Computed values

* lead indium telluride (PbIn$_2$Te$_3$) in Immm: r²SCAN+rVV10 volume of the unit cell (Z = 2) 375.7 Å³
* IrSn2 in I4/mcm: r2SCAN meta-GGA volume of the unit cell (Z = 4) 238.1 Å³, volume per atom 19.84 Å³
* Sb2PAs in R3m: DFT (PBE) volume of the unit cell (hexagonal axes, Z = 3) 344.5 Å³
* intermetallic Co$_2$NiCuAl$_4$ in Pmm2: HISS volume of the unit cell (8 atoms) 92.54 Å³, volume per atom 11.57 Å³
* MgV2Se4 in C2/m: SevenNet-l3i5 (machine-learned potential) volume of the unit cell (Z = 2) 271.9 Å³
* cubic barium metatitanate: DFT (PBE) volume of the unit cell (5 atoms) 65.43 Å³
* FrCs3At4 in Im-3m: r²SCAN+D3(BJ)-ATM volume of the unit cell (Z = 2) 829.7 Å³
* intermetallic TiPd$_2$ in I4/mmm: SevenNet-0 (machine-learned potential) volume of the unit cell 93.46 Å³, number of atoms in the cell 6
* Ba$_2$LuS$_3$Br in P4/nmm: r²SCAN+rVV10 volume of the unit cell 417.9 Å³, number of atoms in the cell 14
* intermetallic Hf$_3$Ti$_5$Ru$_2$ in P1: r2SCAN meta-GGA volume of the unit cell 175.5 Å³, number of formula units Z 1
* α-manganese monoarsenide in P6$_3$/mmc: BEEF-vdW volume of the unit cell 68.24 Å³, number of formula units Z 2
* intermetallic SrGa$_3$ in Pm-3m: MACE-MPA-0 (machine-learned potential) volume of the unit cell 94.08 Å³, number of formula units Z 1